| compound | symmetry | method | remark | magnetic moment per formula unit [μB] |
|---|---|---|---|---|
| Ba$_{3}$Si$_{2}$ | Cmmm | DFT-r2SCAN | - | 0.00 |
| ScIr$_{3}$B$_{4}$ | P6$_{3}$/m | DFT-r2SCAN | - | 0.00 |
| RbBaMoSCl4 | C2/m | r2SCAN+U+rVV10 | - | 0.00 |
| YInS$_{3}$ | P2$_{1}$/m | DFT-r2SCAN | - | 0.00 |
| CsPdTlAs2 | Pmma | DFT-r2SCAN | - | 0.00 |
| Ra$_{3}$In$_{2}$O$_{5}$Cl$_{2}$ | I4/mmm | DFT-r2SCAN | - | 0.00 |
| Se2Br3Cl3 | P-1 | r2SCAN+D4 | - | 0.00 |
| germanous oxide | P2$_{1}$/c | DFT-r2SCAN | - | 0.00 |
| Ti$_{2}$Mn | I4/mmm | DFT-r2SCAN | - | 1.15 |
| CuCd$_{2}$GaTe$_{4}$ | I-42m | HSE06+D3 | - | 0.00 |
| C15 TiCo$_{2}$ | Fd-3m | DFT-PBEsol | - | 0.00 |
| NiCr$_{2}$S$_{4}$ | C2/m | DFT-r2SCAN | other calculations of this phase find no net moment | 8.00 |
| WRe3Co | Amm2 | DFT-r2SCAN | - | 0.00 |
| NiCu | Pm-3m | DFT-PBEsol | - | 0.21 |
| Ge$_{2}$SeSF$_{4}$ | Imm2 | r2SCAN+D4 | - | 0.00 |
| Nb$_{4}$Al | I4/mmm | DFT-r2SCAN | - | 0.00 |
| trisodium orthovanadate | Pmn2$_{1}$ | DFT-r2SCAN | - | 0.00 |
| MgMoF$_{6}$ | R-3 | r2SCAN+U | the magnetic order is undecided | 2.0 |
| MnFeGaO$_{4}$ | Imma | r2SCAN+U | - | 0.00 |
| Cs$_{2}$Ni$_{3}$ZrF$_{12}$ | R-3m | PBE+U | another spin order may be lower | 2.00 |
| LaAsTe | Pnma | r2SCANh | - | 0.00 |
| Cu2Sb-type MnAlGe | P4/nmm | AM05 | - | 2.13 |
| LiSr$_{4}$Pd$_{3}$H$_{12}$ | P4/mmm | DFT-r2SCAN | - | 0.00 |
| Ti$_{5}$NiN | P4/nmm | DFT-r2SCAN | the magnetic order is undecided | 0.00 |